{"compound": "orthorhombic CsSr2PuO5 (cesium strontium plutonium oxide)", "space_group": "No. 71", "method": "HSE06 hybrid DFT", "calculated Eg (direct) [eV]": 2.97}
{"compound": "rhombohedral platinum tribromide", "space_group": "No. 148", "method": "HSE06 hybrid DFT", "calculated Eg (direct) [eV]": 1.77, "calculated E_gap with SO coupling [eV]": 1.64, "calculated direct band gap with SOC [eV]": 1.64}
{"compound": "monoclinic Li3Y2NpTe6 (lithium yttrium neptunium telluride)", "space_group": "No. 12", "method": "HSE06 hybrid DFT", "calculated Eg (direct) [eV]": 1.75}
{"compound": "rhombohedral InGaCr2O6 (indium gallium chromium oxide)", "space_group": "No. 146", "method": "HSE06 hybrid DFT", "calculated Eg (direct) [eV]": 4.20}
{"compound": "KBe4(BO3)3", "space_group": "P2/c", "method": "r2SCAN meta-GGA", "calculated Eg (direct) [eV]": 6.85}
{"compound": "monoclinic lithium nickel silicate", "space_group": "No. 7", "method": "HSE06 hybrid DFT", "calculated Eg (direct) [eV]": 4.52}
{"compound": "monoclinic Cs2Sc2NpTe6 (cesium scandium neptunium telluride)", "space_group": "No. 12", "method": "HSE06 hybrid DFT", "calculated Eg (direct) [eV]": 1.58}
{"compound": "hexagonal cesium arsenide", "space_group": "No. 185", "system": "structure relaxed with r2SCAN+rVV10", "method": "G0W0@PBE", "calculated Eg (direct) [eV]": 0.79}
{"compound": "triclinic NaCu2NiCl6 (sodium copper nickel chloride)", "space_group": "No. 2", "method": "HSE06 hybrid DFT", "calculated Eg (direct) [eV]": 0.14}
{"compound": "Sb2Si3O9", "space_group": "P63/m", "method": "HSE06 hybrid DFT", "calculated Eg (direct) [eV]": 5.89, "calculated E_gap with SO coupling [eV]": 5.64, "ρ [g/cm3]": 3.93, "energy relative to the most stable decomposition products [meV atom⁻¹]": 8}
{"compound": "triclinic C18H26Lu2N2O20", "space_group": "No. 2", "method": "HSE06 hybrid DFT", "calculated Eg (direct) [eV]": 4.83, "calculated E_gap with SO coupling [eV]": 4.71}
{"compound": "monoclinic Ca2Hf3O8 (calcium hafnium oxide)", "space_group": "No. 12", "method": "r2SCAN0", "calculated Eg (direct) [eV]": 7.14, "ρ [g/cm3]": 6.80, "energy relative to the most stable decomposition products [meV atom⁻¹]": 66}
{"compound": "monoclinic LaGaSe3 (lanthanum gallium selenide)", "space_group": "No. 12", "method": "HSE06 hybrid DFT", "calculated Eg (direct) [eV]": 1.98, "calculated E_gap with SO coupling [eV]": 1.89}
{"compound": "CaTe2O5", "space_group": "P21/c", "method": "HSE06 hybrid DFT", "calculated Eg (direct) [eV]": 4.71}
{"compound": "KBiF6", "space_group": "Ia-3", "method": "HSE06 hybrid DFT", "calculated Eg (direct) [eV]": 5.48, "calculated E_gap with SO coupling [eV]": 5.44, "calculated direct band gap with SOC [eV]": 5.51}
{"compound": "tetragonal CaB2C2", "space_group": "No. 140", "method": "HSE06 hybrid DFT", "calculated Eg (direct) [eV]": 1.67, "calculated E_gap with SO coupling [eV]": 1.00}